Computed values

NbPd12Au3 (P4/mmm) was studied in DFT (r2SCAN), where its average Bader charge of Nb equals 1.58 e, its average Bader charge of Pd equals -0.09 e and its average Bader charge of Au equals -0.18 e.
PdSb2O6 (P42/mnm) was studied in DFT (r2SCAN), where its average Bader charge of Pd equals 1.17 e, its average Bader charge of Sb equals 3.08 e and its average Bader charge of O equals -1.22 e.
C11H8Br2 (P21) was studied in r²SCAN+rVV10, where its average Bader charge of Br equals -0.15 e.
Within DFT (r2SCAN), TiVCu (P4/nmm) is found to have an average Bader charge of Ti of 1.04 e, an average Bader charge of V of -0.28 e and an average Bader charge of Cu of -0.75 e.